First-principles data

orthorhombic AgFr2F4 (space group Cmce, #64) by r2SCAN + spin-orbit coupling → orbital magnetic moment of silver with spins along the a axis 0.054 μB, Ag orbital moment for magnetization along the b axis 0.103 μB
cubic PtCoMnTi (space group F-43m, #216) by r2SCAN + spin-orbit coupling → orbital magnetic moment of manganese with spins along the a axis 0.017 μB, orbital magnetic moment of cobalt with spins along the a axis 0.037 μB, orbital magnetic moment of platinum with spins along the a axis 0.057 μB
hexagonal Pd3Ni2La (space group P6/mmm, #191) by r2SCAN + spin-orbit coupling → orbital moment μL of Ni for spins parallel to the c axis 0.038 μB, orbital magnetic moment of lanthanum with spins along the a axis -0.003 μB, orbital magnetic moment of nickel with spins along the a axis 0.050 μB
orthorhombic AlPd6Ni (space group Cmmm, #65) by r2SCAN + spin-orbit coupling → orbital moment μL of Ni for spins parallel to the c axis 0.082 μB
tetragonal Mn4ZrAs2 (space group P4_2/mnm, #136) by r2SCAN + spin-orbit coupling → orbital magnetic moment of zirconium with spins along the a axis 0.000 μB
CrRuRhGe (space group F-43m) by r2SCAN + spin-orbit coupling → orbital moment μL of Ru with magnetisation parallel to [110] 0.006 μB
cubic AlFe4Nb (space group F-43m, #216) by r2SCAN + spin-orbit coupling → orbital magnetic moment of niobium with spins along the a axis -0.021 μB, orbital magnetic moment of iron with spins along the a axis 0.040 μB
VNi5Pt6 (space group Cmmm) by r2SCAN + spin-orbit coupling → orbital moment μL of V for spins parallel to the c axis -0.006 μB
orthorhombic GeV2O4F2 (space group Pnma, #62) by r2SCAN + spin-orbit coupling → orbital moment μL of V for spins parallel to the c axis -0.034 μB, V orbital moment for magnetization along the b axis -0.027 μB
alpha-MoCl3 (space group C2/m, #12) by r2SCAN + spin-orbit coupling → orbital moment μL of Mo with magnetisation parallel to [103] -0.055 μB
monoclinic Rh2NiSe4 (space group C2/m, #12) by r2SCAN + spin-orbit coupling → Ni orbital moment for magnetization along the b axis 0.054 μB, Rh orbital moment for magnetization along the b axis 0.010 μB, orbital contribution to the Ni magnetic moment with spins oriented along [−0.20 0 1] 0.056 μB, orbital contribution to the Rh magnetic moment with spins oriented along [−0.20 0 1] 0.006 μB
tetragonal Al2Ir2Ni2MnTi (space group P-4m2, #115) by r2SCAN + spin-orbit coupling → orbital moment μL of Ir with magnetisation parallel to [110] 0.001 μB
BaSc2Ni9 (space group R-3m) by r2SCAN + spin-orbit coupling → orbital moment μL of Ba for spins parallel to the c axis -0.003 μB, orbital moment μL of Sc for spins parallel to the c axis -0.002 μB, orbital magnetic moment of barium with spins along the a axis 0.000 μB, orbital magnetic moment of scandium with spins along the a axis -0.002 μB
NiRh3Zn2 (space group Cmmm) by r2SCAN + spin-orbit coupling → Ni orbital moment for magnetization along the b axis 0.081 μB, orbital moment μL of Ni for spins parallel to the c axis 0.072 μB
tetragonal GaPtFe2 (space group P4/mmm, #123) by r2SCAN + spin-orbit coupling → orbital moment μL of Pt with magnetisation parallel to [110] 0.045 μB
cubic CuRhNiFe (space group F-43m, #216) by r2SCAN + spin-orbit coupling → orbital magnetic moment of iron with spins along the a axis 0.048 μB, orbital magnetic moment of nickel with spins along the a axis 0.038 μB, orbital magnetic moment of rhodium with spins along the a axis 0.021 μB
orthorhombic Pt3Co2Cr (space group Cmmm, #65) by r2SCAN + spin-orbit coupling → orbital magnetic moment of chromium with spins along the a axis 0.059 μB
CrFe2Ir (space group I-4m2) by r2SCAN + spin-orbit coupling → orbital moment μL of Cr for spins parallel to the c axis 0.002 μB
monoclinic NiFe3As4 (space group Pm, #6) by r2SCAN + spin-orbit coupling → Ni orbital moment for magnetization along the b axis -0.008 μB
tetragonal ZnPtNi2 (space group I-4m2, #119) by r2SCAN + spin-orbit coupling → orbital magnetic moment of platinum with spins along the a axis 0.059 μB
Mg2Co2Si (space group P4/mbm) by r2SCAN + spin-orbit coupling → orbital magnetic moment of cobalt with spins along the a axis 0.048 μB
tetragonal Pt6RhHf (space group P4/mmm, #123) by r2SCAN + spin-orbit coupling → orbital moment μL of Hf for spins parallel to the c axis -0.004 μB
MnPd4 (space group I4/m) by r2SCAN + spin-orbit coupling → orbital moment μL of Pd for spins parallel to the c axis 0.002 μB, orbital magnetic moment of palladium with spins along the a axis -0.001 μB
orthorhombic RhNi2 (space group Immm, #71) by r2SCAN + spin-orbit coupling → Ni orbital moment for magnetization along the b axis 0.057 μB, orbital moment μL of Ni for spins parallel to the c axis 0.051 μB